Simulation summary

crystal	symmetry	system	experiment	functional	result
BiTeBr	P3m1	-	optical gap 0.55 eV (E parallel to c)	DFT-HSE06	computed band gap 1.71 eV
spinel Sc₂ZnSe₄	-	T/K = 600	-	DFT-r2SCAN	cubic forces at classical thermal displacements percent of harmonic 28; four phonon percent of heat carrying phonons scattering 14; tunnelling percent of conductivity 9
Au₄PdEu	R3m	-	-	DFT-r2SCAN	volume 19.6 Å³ per atom
Tm2Mn2O7	Fd-3m	-	-	r2SCAN+U	site moments without 4f moments (Mn) 2.69 μB